Calculations on CuBr (110) deposited on monoclinic Al₂O₃ (100), coincidence cell 2 with r²SCAN+rVV10 yield a work of separation of 0.0818 J/m^2, a shortest interatomic distance across the interface of 2.06 Å and an interface dipole barrier of 0.655 eV.
With r²SCAN+rVV10, we obtain for Ir (111) deposited on CaO (100) (remark: this method failed a lab check: work of separation) a work of separation of 1.10 J/m^2.
With r²SCAN+rVV10, we obtain for rhombohedral Al₂O₃ (011̄2) deposited on TaBO₄ (110) a work of separation of 0.93 J/m^2, a shortest interatomic distance across the interface of 1.85 Å and an interface dipole barrier of -0.82 eV.
With r²SCAN+rVV10, we obtain for Cu₃AsS₄ (010) deposited on hexagonal MoTe₂ (0001) a work of separation of 0.36 J/m^2, a shortest interatomic distance across the interface of 2.92 Å and an interface dipole barrier of 0.51 eV.